{"compound": "WReSe₄", "space_group": "P6̄m2, #187", "method": "PBE+D3(BJ)", "net moment per formula unit [μB]": 0.34}
{"compound": "Co₂TiIn", "space_group": "Fm3̄m, #225", "method": "r²SCAN", "net moment per formula unit [μB]": 0.00}